First-principles data

formula & symmetry & system & theory & remark & result & lab value \\
\hline
orthorhombic Rb2BeGeSe4 & Fddd & - & r2SCAN+rVV10 & - & conduction-band effective mass 1.80 m_e & - \\
Cs4Mo5O15(P2O7) & C2221 & - & r2SCAN meta-GGA & - & mean Bader basin volume V_Bader of Cs 37.4 Å^3; mean Bader basin volume V_Bader of Mo 9.5 Å^3; mean Bader basin volume V_Bader of P 2.8 Å^3; mean Bader basin volume V_Bader of O 16.9 Å^3 & - \\
Sc2Se3 & Fddd & - & r2SCAN+rVV10 & - & calculated density 4.55 g cm⁻³; energy relative to competing phases -99 meV atom⁻¹; E_coh per atom 5.28 eV/atom & density 4.55 g/cm³ (Sc2S3 type, orthorhombic, 298 K), cohesive energy 4.91 eV per atom (heats of formation) \\
orthorhombic Ca4BiNSe & Cmcm & - & r2SCAN+rVV10 & - & elastic constant C11 107 GPa; elastic constant C12 24.0 GPa; elastic constant C13 27.3 GPa; elastic constant C22 105 GPa; elastic constant C23 24.3 GPa; elastic constant C33 106 GPa & - \\
trigonal intermetallic MnCo3Ga2 & P-3m1 & -1.2% [1-100] uniaxial strain & r2SCAN meta-GGA & - & atomic volume 12 Å³ per atom & - \\
Li2ThBr6 & P-31m & - & MACE-MPA-0+D3(BJ) (machine-learned potential) & - & lowest optical phonon frequency at Γ (imaginary shown as negative) 50.19 cm^-1 & - \\
triclinic BaTa4S8 (barium tantalum sulfide) & P-1 & - & HSE06 hybrid DFT & - & calculated band gap Eg 0.0 eV & - \\
film of Fe(110) on Li2O(111) (antifluorite type) & - & - & r2SCAN+rVV10 with HSE06 band edges & - & electron barrier height 4.38 eV & - \\
tetragonal BaTa4O6 (barium tantalum oxide) & P4/mmm & - & HSE06 hybrid DFT & without scattering by electrons; metallic, and in good metals electrons carry most of the heat; the lattice part leaves out scattering by electrons, so may be too high & BTE-calculated a-axis lattice thermal conductivity κL at T = 300 K at the HSE06 level 16.51 W/m-K; lattice thermal conductivity along the b axis at 300 K from the Boltzmann transport equation with HSE06 16.51 W/m-K; HSE06 κph(300 K) along the crystallographic c axis from the Peierls–Boltzmann equation 7.62 W/m-K; isotopically pure mean κL at 300 K (HSE06, BTE) 13.63 W/m-K; lattice contribution to the thermal conductivity at 300 K, maximum over all directions (Boltzmann transport, HSE06) 16.51 W/m-K & - \\
amorphous Hf63Si31Al6 oxide & - & - & r2SCAN with HSE06's shift & a learned potential made the glass & calculated Tauc gap 5.908 eV; refractive index at a wavelength of 633 nm 1.864 & - \\
trigonal Tl2TcCl6 (thallium technetium chloride) & P-3m1 & - & HSE06 hybrid DFT & - & calculated Eg^dir 3.02 eV & - \\
tetragonal intermetallic MnPt12Zn3 & P4/mmm & - & r2SCAN meta-GGA & - & net spin moment 0.3 Bohr magnetons per atom & - \\
cubic Cr(100) grown on cubic PbSe(100) & - & - & r2SCAN+rVV10 & - & shortest film–substrate distance 2.58 Å & - \\
monoclinic RbKPuBr6 (rubidium potassium plutonium bromide) & Cc & - & r2SCAN+U & - & magnitude of the Pu spin magnetic moment with spin-orbit coupling 3.83 Bohr magnetons; net μ_spin (SOC) 3.87 μB per formula unit & - \\
monoclinic Li3Y2ScSe6 (lithium yttrium scandium selenide) & C2/m & - & r2SCAN meta-GGA & - & enthalpy of formation -1.9 eV/atom & - \\
monoclinic InBiSb2S3Te3 & Pm & - & HSE06+D3(BJ) & doubtful & threshold energy for strong absorption (10 per micrometer) 1.435 eV & - \\
orthorhombic intermetallic NdNiAl4 & Cmcm & - & r2SCAN meta-GGA & - & minimum Ni–Al interatomic distance 2.29 Å; nearest-neighbour Al–Al distance 2.59 Å; minimum Nd–Al interatomic distance 3.05 Å & - \\
MgGeF6 & R-3 & - & r2SCAN meta-GGA & - & r.m.s. amplitude of thermal vibration of Mg along the c-axis at T = 298 K 0.080 Å; u_rms,⊥c(Mg, 298 K) 0.084 Å; r.m.s. amplitude of thermal vibration of Ge along the c-axis at T = 298 K 0.070 Å; u_rms,⊥c(Ge, 298 K) 0.074 Å; r.m.s. amplitude of thermal vibration of F along the c-axis at T = 298 K 0.106 Å; u_rms,⊥c(F, 298 K) 0.104 Å & - \\
monoclinic PrAsO3 & P21/c & start: r²SCAN & GW (G0W0 from r2SCAN) & 4f levels left out & calculated band gap Eg 5.7 eV & - \\
monoclinic Y4Mg7Ge6 (yttrium magnesium germanide) & C2/m & - & r2SCAN meta-GGA & - & magnetization 0.023 T; spin polarization at EF 15 % & - \\
GaPO4 & C2221 & - & r2SCAN meta-GGA & - & rms vibrational amplitude of gallium along a single axis at T = 298 K 0.096 Å; rms vibrational amplitude of phosphorus along a single axis at T = 298 K 0.092 Å; rms vibrational amplitude of oxygen along a single axis at T = 298 K 0.126 Å & - \\
monoclinic Mg4MnSe5 (magnesium manganese selenide) & Cm & - & r2SCAN+rVV10 & - & conduction-band effective mass 0.27 m_e & - \\
monoclinic intermetallic Zr8Ir5RhPd2 & Cm & - & PET-OMat-S (machine-learned potential) & - & atomic volume 19 Å³ per atom & - \\
KSnAs & P63mc & on the lattice of KSnSb & r2SCAN meta-GGA & - & mean distance to the closest neighbouring atom 3.038 Å; ⟨dNN⟩ (As site, 3-fold coordination) 2.845 Å & - \\